Simulation summary

With r2SCAN, we obtain for K2NaCo(CN)6 [P2_1/c] a computed band gap Eg of 4.8 eV.

With r2SCAN shifted to the HSE06 gap, we obtain for Fr2IrF6 [I4/mmm] a computed optical absorption onset relative to Eg of 3.59 eV, an E_onset (direct absorption, α = 10/μm) of 5.91 eV, a direct absorption coefficient at 589 nm of 0.00 per μm and a maximum theoretical PV efficiency for a 0.5-micrometer-thick absorber (direct absorption only) of 1.1 %.

With r2SCAN, we obtain for Ag3F5 [P21/m] an atomic volume of 14 Å³/atom.

With r2SCAN, we obtain for Ca8Pt3Au2 [Cmmm] a computed Eg^SOC of 0.00 eV.

With r2SCAN+U+rVV10, we obtain for Rb3Co2Cl8 [R-3m] an atomic volume of 29 Å³/atom.

Calculations on Sc4HfTaCo6 [I4/mmm] with SevenNet-0 (machine-learned potential) yield an atomic volume of 15 Å³/atom.

With r2SCAN+rVV10, we obtain for YAlSe3 [Pm] an electron m* (∥ b) of 0.28 m₀, an electron effective mass along a direction 13° from [100] of 2.1 m₀ and an electron effective mass me* at 13° from the (001) normal of 6.3 m₀.

Calculations on PbSe2 [Pnnm] with HSE06 yield a computed band gap Eg of 0.7 eV.

With PBEsol, we obtain for CdV2Te4 [C2/m] (on the lattice of MgV2Te4) a lowest optical-branch frequency at the BZ center (negative for an imaginary mode) of 56.93 cm^-1.

Calculations on diantimony triselenide (Sb2Se3) [C2/m] with r2SCAN+SOC (remark: The undoped crystal's own electrons and holes change the coefficient by 10 μV/K or more up to 10¹⁸ per cm³ at 600 K and up to 10¹⁹ at 900 K, and the second set's often at heavier doping and lower temperature too. Those values, of which some even have their sign reversed, hang on the gap, and on giving electrons and holes the same relaxation time. r2SCAN usually makes a gap too narrow. HSE06 gives these bands a gap of 0.75 eV) yield a relaxation-time-normalized electrical conductivity of the undoped crystal at 300 K of 4.9e-05 ×10¹⁸ per Ω m s, a relaxation-time-normalized electrical conductivity of the undoped crystal at 600 K of 0.039 ×10¹⁸ per Ω m s and a relaxation-time-normalized electrical conductivity of the undoped crystal at 900 K of 0.50 ×10¹⁸ per Ω m s.

With r2SCAN, we obtain for La2Ni3PtGe4 [P-4m2] a logarithmic volume derivative of the magnetic moment of 1.35 and a bulk modulus (K) of 124 GPa.

Calculations on CaAl2 [P63/mmc] with r2SCAN yield an abs. cross section per particle volume (small sphere in water, 400–700 nm) of 12 μm²/μm³ and an abs. cross section per particle volume (small sphere in water, 700–1350 nm) of 1.6 μm²/μm³.

Calculations on ScInN2 [P2/m] with r2SCAN yield an atomic volume of 13 Å³/atom.

Calculations on Ba2Cu2PtO6 [R-3m] with r2SCAN yield an average electron effective mass of 3.60 m₀.

Calculations on NaBeAs [P4/nmm] with PET-OMat-S+D3(BJ) (machine-learned potential) yield a lowest optical-branch frequency at the BZ center (negative for an imaginary mode) of 104.1 cm^-1, an average lattice thermal conductivity at 300 K of 9.798 W/m-K, a lattice thermal conductivity κ⊥ (normal to c) at 300 K of 12.46 W/m-K, a κL,c(300 K) of 4.472 W/m-K and a lattice thermal conductivity (κxx + κyy + κzz)/3 at 300 K with one isotope per element of 9.798 W/m-K.

With r2SCAN+rVV10, we obtain for Sc5SbTe4 [Immm] (remark: metallic, and in good metals electrons carry most of the heat) a ratio of bulk to shear moduli (K/G) of 1.94, a compressional wave velocity of 4.57 km/s, a speed of sound (transverse waves) of 2.52 km/s, an average sound velocity of 2.81 km/s, a characteristic Debye temperature Θ of 286 K and a minimal lattice thermal conductivity (k_min) of 0.62 W/m-K.